First-principles data

crystal, space group, system, functional, remark, result
amorphous Al2SiO5, -, "interstitial Ag, mean over sites, Fermi level at the valence band's top, against fcc Ag", r²SCAN, the same calculation in HSE06 failed its lab check; a learned potential made the glass, formation energy in charge state +2 -0.55 eV; formation energy in charge state +1 -0.98 eV; formation energy in charge state 0 2.64 eV; formation energy in charge state -1 5.96 eV
LiCmO2, P21/c, -, r²SCAN, -, Cm spin moment magnitude (with SOC) 6.19 μ_B